{"formula": "InNi12Si3", "sg": "#123", "xc": "SevenNet-0 (machine-learned potential)", "elastic constant C44 [GPa]": 67.79, "νH": 0.363, "longitudinal wave velocity of the polycrystalline aggregate [km/s]": 5.634, "polycrystalline transverse sound velocity [km/s]": 2.609, "Debye temperature derived from elastic moduli [K]": 390.1}
{"formula": "AlGaPd", "sg": "#216", "xc": "hybrid DFT (HSE06)", "elastic constant C44 [GPa]": 31.92, "νH": 0.392, "longitudinal wave velocity of the polycrystalline aggregate [km/s]": 4.805, "polycrystalline transverse sound velocity [km/s]": 2.027, "Debye temperature derived from elastic moduli [K]": 264.3}
{"formula": "Al2Co2FeHfIr2", "sg": "#115", "xc": "MACE-MPA-0 (machine-learned potential)", "elastic constant C44 [GPa]": 114.8, "highest zone-center phonon frequency of the computed cell [cm^-1]": 339.6, "νH": 0.345, "longitudinal wave velocity of the polycrystalline aggregate [km/s]": 5.080, "polycrystalline transverse sound velocity [km/s]": 2.469, "Debye temperature derived from elastic moduli [K]": 343.8}
{"formula": "FePd2Cu", "sg": "I4/mmm", "xc": "PET-OMat-S (machine-learned potential)", "elastic constant C44 [GPa]": 93.24, "νH": 0.340, "longitudinal wave velocity of the polycrystalline aggregate [km/s]": 4.800, "polycrystalline transverse sound velocity [km/s]": 2.364, "Debye temperature derived from elastic moduli [K]": 329.4}
{"formula": "Sc4La", "sg": "I4/m", "xc": "PET-MAD-S 1.6 (machine-learned potential)", "elastic constant C44 [GPa]": 31.32, "νH": 0.313, "longitudinal wave velocity of the polycrystalline aggregate [km/s]": 4.083, "polycrystalline transverse sound velocity [km/s]": 2.132, "Debye temperature derived from elastic moduli [K]": 235.9}
{"formula": "BiCa2Li2Sb", "sg": "#187", "xc": "SevenNet-l3i5 (machine-learned potential)", "elastic constant C44 [GPa]": 19.44, "νH": 0.278, "longitudinal wave velocity of the polycrystalline aggregate [km/s]": 3.549, "polycrystalline transverse sound velocity [km/s]": 1.967, "Debye temperature derived from elastic moduli [K]": 221.5}
{"formula": "GaTiZnZr", "sg": "#119", "xc": "PET-OMat-S (machine-learned potential)", "elastic constant C44 [GPa]": 79.91, "νH": 0.321, "longitudinal wave velocity of the polycrystalline aggregate [km/s]": 4.951, "polycrystalline transverse sound velocity [km/s]": 2.544, "Debye temperature derived from elastic moduli [K]": 328.5}